Calculated properties

Calculations on CsAlS3 (Cc) with r²SCAN+rVV10 yield a Bader volume averaged over Cs sites of 38.7 Å³, a Bader volume averaged over Al sites of 5.0 Å³ and a Bader volume averaged over S sites of 33.2 Å³.
With DFT (r2SCAN), we obtain for Cu6TeSe2 (C2/c) an E_hull of 87 meV atom⁻¹, a cohesive energy of 3.45 eV/atom, a ρ_calc of 7.03 g/cc and a ΔE_f with SOC of -0.041 eV/atom.
With DFT (r2SCAN), we obtain for MgMoB4 (P6/mmm) a Mo NQCC (absolute value) of 0.587 MHz, a highest nuclear quadrupole resonance frequency of molybdenum of 0.176 MHz, a main component V_zz of the EFG tensor at B of 0.70 ×10²¹ V/m², a η_Q(B) of 0.00, a B NQCC (absolute value) of 0.690 MHz and a highest nuclear quadrupole resonance frequency of boron of 0.345 MHz.
Calculations on Heusler Pd2HfAl (Fm-3m) with DFT (r2SCAN) yield a palladium 4d occupation number per atom of 9.2, a mean energy of the filled palladium 4d states measured from the Fermi level of -3.98 eV, a hafnium 5d occupation number per atom of 2.9, a mean energy of the filled hafnium 5d states measured from the Fermi level of -3.19 eV, an aluminum 3p occupation number per atom of 2.4 and a mean energy of the filled aluminum 3p states measured from the Fermi level of -3.31 eV.
With r²SCAN+rVV10, we obtain for AlSi4C4N (R3m) (remark: or more) a highest hole effective mass in any crystal direction of 50 m₀.
Calculations on Ga3P2Se (P-3m1) with r²SCAN+rVV10 yield an E_f of -0.53 eV/atom.
Calculations on a substitutional Fe impurity at the Co site (site 4 of 5) in Co5Pt7 (Cm) (site fraction 1/15) with DFT (LDA) yield a N(E) within ~0.4 eV of E_F of 1.191 states/eV per atom, a spin polarization around the Fermi energy of -38.92 %, a net spin magnetic moment per cell of 33.7 Bohr magnetons and a maximum spin magnetic moment on a single atom of 2.809 Bohr magnetons.
With r²SCAN+rVV10, we obtain for LaMnInS3 (P21/m) an electron effective mass m_n* (density of states) of 4.4 m₀, an effective DOS N_c (T = 300 K) of 2.3e+20 per cm³, an energy separation to the next conduction band of the same spin of 0.14 eV, a hole effective mass m_p* of 1.7 m₀, a hole DOS mass m_dh of 1.9 m₀ and an effective density of states in the valence band at room temperature of 6.7e+19 per cm³.
With DFT (r2SCAN), we obtain for orthorhombic ZnSnN2 (Pna2_1) a lattice contribution to the c-axis thermal conductivity at room temperature from Boltzmann transport theory at the r2SCAN level of 46.81 W/m·K.
Calculations on hole-type charge carriers in IrSbSe (Pca2_1) with HSE06 + SOC yield a Seebeck coefficient (1e+18 cm⁻³ doping, 600 K) of 694 uV/K, a Seebeck coefficient (1e+19 cm⁻³ doping, 600 K) of 496 uV/K, a Seebeck coefficient (1e+20 cm⁻³ doping, 600 K) of 301 uV/K and a Seebeck coefficient (1e+21 cm⁻³ doping, 600 K) of 123 uV/K.
With r²SCAN+U, we obtain for NaFeGe2O6 (C2/c) a bulk-to-shear modulus ratio of 1.77, a P-wave velocity V_P of 5.92 km s⁻¹, a shear sound velocity of 3.36 km s⁻¹, a Debye sound velocity v_D of 3.74 km s⁻¹, a T_D of 489 K and a minimum lattice thermal conductivity κ_min of 1.4 W/m·K.
With DFT (r2SCAN), we obtain for a Nb4Mo3Ru(011) slab (Pmmm) (top layer NbMo, then NbMo and NbMo) an E_vac − E_F of 3.76 eV.
With mTASK, we obtain for a 2D sheet of SiP (R-3m) (1 ML) a conduction band minimum below the vacuum level of 3.51 eV.
With DFT (r2SCAN), we obtain for HfPd14Cu (P4/mmm) an Im ε_inter at ħω = 3 eV of 13 and an Im ε_inter at ħω = 5 eV of 6.5.
Calculations on glassy Si20.7Al16.3O57.3N5.7 with r²SCAN+rVV10 (remark: a learned potential made the glass) yield a Born effective charge averaged over Al atoms of 2.74 e, a Born effective charge averaged over N atoms of -2.01 e, a Born effective charge averaged over O atoms of -1.73 e and a Born effective charge averaged over Si atoms of 3.15 e.
With DD-RSH-CAM, we obtain for a N vacancy defect in ordered Sc0.125Al0.875N (Cm) (Wyckoff position 2a (0.76, 0, 0.65)) (remark: further charges may be stable) a triple donor level (+3/+2) above E_v of 1.28 eV, a triple donor level (+3/+2) below E_c of 4.78 eV, a double donor level (+2/+1) above E_v of 1.90 eV, a double donor level (+2/+1) below E_c of 4.16 eV, a donor level (+1/0) above E_v of 4.21 eV and a donor level (+1/0) below E_c of 1.85 eV.